First-principles data

| compound | space group | case | functional | remark | result |
|---|---|---|---|---|---|
| CdZn₂S₃ | Cc | substitutional indium on the cadmium site | HSE06 hybrid DFT | further charges may be stable | ε(+/0) − Ev 2.79 eV; Ec − ε(+/0) 0.03 eV |
| CaAu2O4 | I41/a | Y on Ca's site | HSE06 hybrid DFT | further charges may be stable | ε(+/0) − Ev 2.91 eV; Ec − ε(+/0) 0.44 eV |
| alpha-quartz SiO₂ | - | hydrogen in an interstitial position complexed with substitutional magnesium on the silicon site | r2SCAN meta-GGA | the host may rearrange around Mg_Si–H_i(+2); the host may rearrange around Mg_Si–H_i(+1) | ε(2+/+) − Ev -0.32 eV |
| ZrO₂ | P4₂/nmc | palladium in an interstitial position | HSE06 hybrid DFT | further charges may be stable | ε(4+/2+) − Ev 1.98 eV; Ec − ε(4+/2+) 3.73 eV; ε(2+/+) − Ev 2.96 eV; Ec − ε(2+/+) 2.76 eV; ε(+/0) − Ev 3.27 eV; Ec − ε(+/0) 2.45 eV |
| IrF₃ | R-3c | substitutional oxygen on the fluorine site | HSE06 hybrid DFT | - | ε(0/-) − Ev 2.42 eV; Ec − ε(0/-) 0.81 eV |
| AgMg₂GaS₄ | I-42m | sulfur vacancy | r2SCAN with HSE06 band edges | - | ε(2+/0) − Ev 1.23 eV; Ec − ε(2+/0) 2.04 eV; ε(0/-) − Ev 3.06 eV; Ec − ε(0/-) 0.21 eV |
| Y2(CN2)3 | C2/m | interstitial H | HSE06 hybrid DFT | - | ε(+/-) − Ev 2.45 eV; Ec − ε(+/-) 1.12 eV |
| tungstenite (WS₂) | P6₃/mmc | tungsten vacancy complexed with substitutional niobium on the tungsten site | HSE06 hybrid DFT | Nb_W–v_W(-3) may not be converged | ε(2-/3-) − Ev 1.28 eV; Ec − ε(2-/3-) 0.23 eV |
| rutile SnO₂ | - | substitutional lanthanum on the tin site | DD-RSH-CAM | further charges may be stable | ε(0/-) − Ev 1.86 eV; Ec − ε(0/-) 2.29 eV |
| Ba₂P₂TeO₉ | P-1 | oxygen vacancy, site 2i at 0.47 0.7 0.81 | HSE06 hybrid DFT | - | ε(2+/+) − Ev 2.73 eV; Ec − ε(2+/+) 2.43 eV; ε(+/0) − Ev 2.78 eV; Ec − ε(+/0) 2.38 eV |
| RbDyS₂ | R-3m | substitutional iron on the dysprosium site | DD-RSH-CAM | 4f levels left out | ε(3+/0) − Ev 0.33 eV; Ec − ε(3+/0) 3.62 eV; ε(0/-) − Ev 1.93 eV; Ec − ε(0/-) 2.02 eV |
| ZnIn₂TeSe₃ | P1 | substitutional lithium on the zinc site | HSE06 hybrid DFT | further charges may be stable | ε(0/-) − Ev 0.05 eV; Ec − ε(0/-) 1.60 eV |